Computed values

ZrVO₄ (Pmc2₁); PET-OMat-S (machine-learned potential); cell volume: 226.1 Å³; number of formula units Z: 2
InBiSb₂Se₂Te₄ (Pm); BEEF-vdW; unit cell volume (Z = 1): 332.6 Å³
RbTl3Mn2Cl9 (P-3m1); r2SCAN+U+rVV10; cell volume V: 443.9 Å³; number of formula units Z: 1
LuGa₂AlO₆ (R3); PBEsol; volume of the unit cell (hexagonal axes, Z = 3): 307.6 Å³
montroydite (HgO) (Pnma); r2SCAN+D3(BJ); volume of the unit cell: 130.0 Å³; number of formula units Z: 4
CdSiSbCl (P3m1); rev-vdW-DF2; cell volume: 228.2 Å³; number of atoms in the cell: 8
Co₅CuAl₄ (P4/mmm); PBEsol; cell volume V (Z = 1): 111.5 Å³; volume per atom: 11.15 Å³
Si2SnGe (Pm); PET-OMAD-S (machine-learned potential); volume of the unit cell: 191.4 Å³; number of atoms in the cell: 8; volume per atom: 23.93 Å³